Computed values

Y2AuCuSi2 [P-6m2], (11-20) surface, 8.3 Å film by DFT-PBEsol → electron work function 3.92 eV
RhAl8 [I4/mmm], (100) surface, 16.8 Å film by DFT-HSE06 → electron work function 3.95 eV
Al2 O1 Si1 [I-42d], (110) surface, SiO-terminated, with Al beneath by DFT-r2SCAN → electron work function 3.87 eV
Ga2 Mg1 Sc1 [P4/mmm], (001) surface, terminated by a half-occupied layer of ScMg, with 2 Ga beneath by DFT-r2SCAN → electron work function 2.84 eV
Ba1 Sb2 Zn2 [Pnma], (101) surface by DFT-PBEsol → electron work function 3.39 eV
Mg5 Sc4 [I4/mmm], (110) surface, 13.3 Å thick layer by DFT-PBEsol → electron work function 3.37 eV
Ni1 S4 Zr2 [C2/m], (20-1) surface by DFT-r2SCAN → electron work function 4.95 eV
Ca1 Ni2 P2 [I4/mmm], (001) surface, terminated by a half-occupied layer of Ca, with P beneath by DFT-r2SCAN → electron work function 2.49 eV
pilsenite (Bi4Te3), (10-14) surface by DFT (LDA) → electron work function 4.48 eV
As1 Cu1 Te1 [Pnma], (011) surface by r²SCAN+rVV10 → electron work function 5.03 eV
Ni1 Pd1 Te1 [Pnma], (210) surface, non-spin-polarized by DFT-r2SCAN → electron work function 4.59 eV
Au2 Nb1 S4 V1 [P-6m2], (0001) surface, Au-terminated, with S and Nb beneath by DFT-r2SCAN → electron work function 5.70 eV